DFT results

Compound  Space group  Theory  Remark  Energy of the lowest plasmon for the best-conducting or the mean polarisation [eV]
SrNiH3  P63/mmc  r2SCAN, for the best-conducting or the mean polarisation  -  1.62
Ho$_2$ZnSb$_4$  P-4m2  r2SCAN+rVV10, for the best-conducting or the mean polarisation  above a zero of ε1 at 1.67 eV that is too damped to count  15.12
Fe$_5$Ga$_3$  Cmmm  r2SCAN, for the best-conducting or the mean polarisation  above a zero of ε1 at 4.29 eV that is too damped to count  17.44